Simulation summary

Formula, Space group, System, Method, Remark, Result
Ir5ScTi4, P4/mmm, "(110)-oriented surface, 8.3 Å film", hybrid DFT (HSE06), doubtful, N(E) within ~0.2 eV of E_F 0.438 states/eV per atom
Hf2SbTi, P4/mmm, -, HSE12s, -, N(E) within ~0.2 eV of E_F 0.557 states/eV per atom; spin polarisation near the Fermi level 18.40 %; largest local spin magnetic moment μ_spin 1.540 Bohr magnetons
AuPd, P-3m1, -, WC, -, N(E) within ~0.2 eV of E_F 1.079 states/eV per atom; ⟨v_F⟩ 3.364 10⁵ m/s
AlCo3W2, P4/mmm, on the lattice of Ti2Co3Al, DFT (r2SCAN), -, N(E) within ~0.2 eV of E_F 0.468 states/eV per atom; spin polarisation near the Fermi level 23.74 %; largest local spin magnetic moment μ_spin 1.776 Bohr magnetons
MoS2Se2Ti, P3m1, "+3% uniaxial strain along [11-20], other dimensions held", DFT (LDA), -, N(E) within ~0.2 eV of E_F 0.318 states/eV per atom; strain energy per atom 8.724 meV per atom; uniaxial stress σ (positive in tension) 4.895 GPa
Au4Rh, I4/m, -, DFT (PBEsol), -, N(E) within ~0.2 eV of E_F 0.686 states/eV per atom; Voigt–Reuss–Hill shear modulus 43.07 GPa; Young's modulus (Voigt–Reuss–Hill average) 120.2 GPa; C11 242.0 GPa; C12 163.3 GPa; C13 173.7 GPa
Mg7Li, P-6m2, -, LAK, -, N(E) within ~0.2 eV of E_F 0.316 states/eV per atom
Sr2Pt3LiSn4, P-4m2, -, SOGGA, doubtful, N(E) within ~0.2 eV of E_F 0.451 states/eV per atom
IrV5, Cmmm, +3% biaxial strain in the (100) plane, DFT (LDA), -, N(E) within ~0.2 eV of E_F 0.878 states/eV per atom
AlTiW, I4mm, -, SOGGA, -, N(E) within ~0.2 eV of E_F 1.033 states/eV per atom; ⟨v_F⟩ 2.349 10⁵ m/s; direction-averaged ω_p 3.427 eV; ω_p (basal plane) 3.903 eV; c-axis Drude plasma frequency 2.184 eV; (ρλ)_avg over directions 11.37 10⁻¹⁶ Ω m²
BiGa2In2P3, R3m, -, hybrid DFT (HSE06), -, N(E) within ~0.2 eV of E_F 0.034 states/eV per atom
GaZr5, P4/mmm, -, DFT (r2SCAN), -, N(E) within ~0.2 eV of E_F 1.128 states/eV per atom
IrRuS6Sr, P312, -, WC, -, N(E) within ~0.2 eV of E_F 0.538 states/eV per atom
AuMn2RuSb2, P-4m2, -, rMS-RPBEl, -, N(E) within ~0.2 eV of E_F 0.588 states/eV per atom; spin polarisation near the Fermi level 17.99 %; largest local spin magnetic moment μ_spin 3.961 Bohr magnetons
Ir2SiZr, Cmcm, "(001)-oriented surface, 13.8 Å film", DFT (r2SCAN), -, N(E) within ~0.2 eV of E_F 0.640 states/eV per atom
AuTa3, P4/mmm, "(110)-oriented surface, 9.5 Å film", HSE03, doubtful, N(E) within ~0.2 eV of E_F 0.761 states/eV per atom